crystal, symmetry, case, method, remark, result
lithium lutetium nickel germanide LiLuNiGe, #216, -, GGA-PBEsol, -, formation energy -0.60 eV/atom
BeSnAsP, #9, hole carriers, HSE06 + SOC, -, (S²σ/τ)_max at T = 300 K 7.0 ×10¹⁰ W/(m K² s); (S²σ/τ)_max at T = 600 K 26 ×10¹⁰ W/(m K² s); (S²σ/τ)_max at T = 900 K 54 ×10¹⁰ W/(m K² s)
chromium americium oxide CrAmO₆, #5, -, HSE, -, calculated Eg^dir 2.52 eV
C14 TiCr₂, #194, -, "r2SCAN, with independent particles", -, Im(ñ) of the film at 365 nm 3.55; n_film(365 nm) 3.23
CdCN₂, #166, Li_Cd, r2SCAN with HSE06 band edges, -, (0/−) thermodynamic transition level above the valence band edge 0.09 eV; (0/−) thermodynamic transition level below the conduction band edge 3.54 eV
intermetallic V₃Cr₂W₇, #71, -, SevenNet-0 (machine-learned potential), -, B0 269 GPa
intermetallic La₂Ga₆Al, #164, -, revTPSS, -, formation energy -0.60 eV/atom
indium titanium iodide InTiI₄, #12, -, r2SCAN+U+rVV10, -, energy above hull (E_hull) 39 meV per atom; volumetric mass density 4.89 g cm⁻³; formation energy per atom including spin-orbit coupling -0.748 eV/atom
KSrPO4, Pnma, "(210) surface, ending in O over O", r²SCAN, -, occupied surface-state energy relative to the VBM 0.33 eV; energy of the lowest unoccupied surface state below the CBM 0.97 eV; tensile surface stress τ averaged over in-plane directions 0.3 N/m
MnTi(BO3)2, R-3, at 600 K, r2SCAN+U, -, wavenumber below which modes carry 50% of the heat in a polycrystal with 100 nm grains 122 cm^-1; wavenumber below which modes carry 90% of the heat in a polycrystal with 100 nm grains 373 cm^-1
Pu₂(SO₄)₃, #15, -, r2SCAN+U, -, "6d orbital population per Pu atom (occupied states) 1.1; plutonium 6d band centre (filled states only, valence band top at zero) -6.17 eV; 5f orbital population per Pu atom (occupied states) 5.2; plutonium 5f band centre (filled states only, valence band top at zero) -0.47 eV; 3p orbital population per S atom (occupied states) 1.2; sulfur 3p band centre (filled states only, valence band top at zero) -8.14 eV"
BAl₃P₃As, #156, -, GGA-PBEsol, -, B0 90 GPa
Cd₄Zn₁₁Co₂SnS₁₈, #156, -, HSE, -, calculated Eg 1.84 eV
lanthanum yttrium antimonide LaY₃Sb₄, #65, -, r2SCAN+rVV10, -, elastic constant C11 111 GPa; elastic constant C12 18.0 GPa; elastic constant C13 60.0 GPa; elastic constant C22 154 GPa; elastic constant C23 17.9 GPa; elastic constant C33 111 GPa
barium lanthanum indium oxide BaLa₂In₂O₇, #136, -, r²SCAN, -, first-neighbor distance r(In–O) 2.12 angstrom; first-neighbor distance r(La–O) 2.31 angstrom; first-neighbor distance r(Ba–O) 2.76 angstrom
MnSn2F6, C2/c, -, r2SCAN+U+rVV10, -, magnetization 0.38 T
copper cobalt bromide CuCoBr₄, #82, -, r2SCAN+U+rVV10, -, first-neighbor distance r(Cu–Br) 2.39 angstrom; first-neighbor distance r(Co–Br) 2.42 angstrom
MgCd₄SeTe₄, #44, -, LDA, -, me* 0.07 m₀
barium tin fluoride BaSnF₆, #148, -, r²SCAN, -, "5p orbital population per Ba atom (occupied states) 6.0; barium 5p band centre (filled states only, valence band top at zero) -8.11 eV; 5s orbital population per Sn atom (occupied states) 0.5; tin 5s band centre (filled states only, valence band top at zero) -4.94 eV; 5p orbital population per Sn atom (occupied states) 0.7; tin 5p band centre (filled states only, valence band top at zero) -2.70 eV"
intermetallic Nb₂Ni, #140, "Mo_Nb, on 1 of 16 sublattice sites", AM05, doubtful: it includes the strain energy of another functional's geometry, substitution energy E_sub 0.34 eV
Cs₂TeI₆, #225, "Sb_Te, reservoirs: phases into which the host would decompose", r2SCAN+rVV10 with HSE06 band edges, -, defect formation energy E^f for a mid-gap Fermi level 0.43 eV
Sr2Au3Pb, R-3m, on the lattice of Sr2Au3Ge, HISS, -, frequency of the lowest Γ-point optical mode (negative values denote imaginary frequencies) 46.19 cm^-1
lutetium iron boride LuFe₄B, #191, "O_B, on 1 of 6 sublattice sites", GGA-PBEsol, doubtful, substitution energy E_sub -0.24 eV
yttrium gallium oxide Y₄Ga₂O₉, #14, -, HSE, -, calculated Eg 5.33 eV
CuInHfSe3, P21/m, -, r²SCAN, -, "bulk/shear modulus ratio 2.28; longitudinal sound velocity vL 2.93 km/s; shear sound velocity 1.54 km/s; average sound velocity 1.73 km/s; θ_Debye 177 K; κL,min 0.40 W/mK"
intermetallic La₅Fe₂, #15, -, r²SCAN, -, elastic constant C11 56.2 GPa; elastic constant C12 21.4 GPa; elastic constant C13 18.7 GPa; elastic constant C22 45.1 GPa; elastic constant C23 21.7 GPa; elastic constant C33 46.0 GPa
monoclinic HfO2, P21/c, C on O's site next to interstitial Cu, HSE, the host may rearrange around C_O–Cu_i(+4); a level of C_O–Cu_i may be missing, metastable (4+/3+) thermodynamic transition level above the valence band edge 2.62 eV; metastable (4+/3+) thermodynamic transition level below the conduction band edge 3.07 eV
VMn2As4, C2/m, -, r²SCAN, -, formation energy -0.38 eV/atom
germanium telluride (100) (Fm3̄m) covered by barium zirconate (100) (Pm3̄m), -, -, r2SCAN+rVV10 with HSE06 band edges, -, VBM of BaZrO₃ relative to GeTe -1.79 eV; CBM of BaZrO₃ relative to GeTe 2.61 eV
intermetallic RuGa₂, #70, -, r²SCAN, -, phonon contribution to the Helmholtz free energy (T = 50 K) 33 meV per atom; phonon contribution to the Helmholtz free energy (T = 100 K) 31 meV per atom; phonon contribution to the Helmholtz free energy (T = 200 K) 15 meV per atom; phonon contribution to the Helmholtz free energy (T = 298 K) -12 meV per atom; phonon contribution to the Helmholtz free energy (T = 600 K) -137 meV per atom; phonon contribution to the Helmholtz free energy (T = 1000 K) -362 meV per atom
intermetallic V₂FePt₆, #189, -, r²SCAN, -, mean Bader basin volume V_Bader of V 9.4 Å³; mean Bader basin volume V_Bader of Fe 9.5 Å³; mean Bader basin volume V_Bader of Pt 17.1 Å³
intermetallic ScNiZn₂, #216, -, r²SCAN, -, orbital-resolved DOS at EF for Sc 3d (eV⁻¹ per Sc atom) 1.03; orbital-resolved DOS at EF for Ni 3d (eV⁻¹ per Ni atom) 0.60; orbital-resolved DOS at EF for Zn 3d (eV⁻¹ per Zn atom) 0.014